First-principles data

Q: What does r²SCAN give for a nitrogen dopant on an oxygen site in rutile GeO2 (P42/mnm, No. 136) (remark: N_O(+5) can rearrange into a lower defect; N_O(+5) may not be converged; the host may rearrange around N_O(+4); the host may rearrange around N_O(+5))?
A: The ε(+5/+4) − Ev is -0.86 eV.